Computed values

Q: What does vdW-DF2 give for BaB2SnO6 [R-3]?
A: The volume of the conventional unit cell (hexagonal axes, 30 atoms) is 412.4 Å³.